Simulation summary

Task: estimate the HSE06 result for HgAg3Ti4Zr4 (space group I4mm, no. 107).
Answer: unit cell volume 465.5 Å³, number of atoms in the cell 24 and volume per atom 19.40 Å³

Q: What does r²SCAN give for Ir2RhTa (space group P4/mmm, no. 123)?
A: The unit cell volume (4 atoms) is 58.72 Å³.

Task: estimate the PBEsol result for NaTl2SbO4 (space group I-4, no. 82).
Answer: unit cell volume 313.6 Å³ and number of atoms in the cell 16

Task: estimate the r2SCAN+rVV10 result for AgCeBaSe3 (space group Cmcm, no. 63).
Answer: unit cell volume (Z = 4) 676.1 Å³